According to optB86b-vdW+U, H2NiO2 [C2/m] has a magnetic moment of 0.00 μB per formula unit.
According to r2SCAN, BiCuEu [P6$_3$/mmc, hexagonal] has a total magnetic moment of 7.01 μB/formula unit.
According to HSE06, zinc orthotitanate [R-3, rhombohedral] has a net magnetic moment of 0.00 μB per formula unit.
According to r2SCAN+rVV10, PaNTe [Pmmn, orthorhombic] has a total magnetic moment per formula unit of 0.00 μB.
At the r2SCAN+rVV10 level, Gd4GeI6 [C2/c] shows a net magnetic moment of 0.00 μB/formula unit.
At the SOGGA level, Ni$_8$Co$_3$ [C2/m, monoclinic] shows a magnetic moment of 10.20 μB per formula unit.
At the HSE06 level, Al$_2$CuMo [P4/mmm, tetragonal] (remark: other calculations of this phase find no net moment) shows a magnetic moment of 0.69 μB/formula unit.
According to r2SCAN+rVV10, CdSb$_2$ [P-3m1, trigonal] has a magnetic moment of 0.00 μB/formula unit.
At the r2SCAN+rVV10 level, GaIn$_3$As$_4$ [P-43m, cubic] shows a total spin moment of 0.00 μB/formula unit.
According to HSE06, NiMnBa$_2$As$_2$N [P1, triclinic] (remark: doubtful; another spin order may be lower) has a magnetic moment of 2.00 μB per formula unit.
According to r2SCAN+rVV10, LaPdSn3 [I4mm] has a net magnetic moment of 0.00 μB per formula unit.
According to LDA, Fe3IrPt3Ni [P2/m] (remark: another spin order may be lower) has a magnetic moment per formula unit of 10.24 μB.
At the r2SCAN+rVV10 level, BaSbH [P4/nmm, tetragonal] shows a total magnetic moment per formula unit of 0.00 μB.
According to r2SCAN+rVV10, BiInTe [P-3m1] has a net moment of 0.00 μB/formula unit.
At the r2SCAN level, SrEuSiGe3 [Imm2] (remark: another spin order may be lower) shows a magnetic moment of 6.83 μB per formula unit.
According to r2SCAN, Sn$_9$Ir$_4$Sc$_{11}$ [Cmmm, orthorhombic] has a net magnetic moment of 0.00 μB per formula unit.
According to HSE06, copper arsenate [P-1, triclinic] has a magnetic moment per formula unit of 0.00 μB.
According to PBE, InNi$_5$Sr [Pnma, orthorhombic] (remark: another spin order may be lower) has a total spin moment of 1.2 μB/formula unit.
According to HSE06, spinel V$_2$MgO$_4$ [Fd-3m, cubic] (remark: not the ground state) has a total spin moment of 4.00 μB per formula unit.
At the r2SCAN+U+rVV10 level, bismuth manganite [R3m, rhombohedral] shows a magnetic moment of 4.0 μB/formula unit.
According to HSE06, Mg3ZnO4 [R-3m] has a magnetic moment of 0.00 μB/formula unit.
According to r2SCAN, Co$_5$Fe [Cmmm, orthorhombic] has a net magnetic moment of 12.41 μB per formula unit.
At the r2SCAN+rVV10 level, AgGeSiP$_3$ [Cc, monoclinic] shows a total magnetic moment per formula unit of 0.00 μB.
According to r2SCAN, Al$_4$ZnFeMn$_9$B$_{10}$ [Amm2, orthorhombic] has a total magnetic moment per formula unit of 0.00 μB.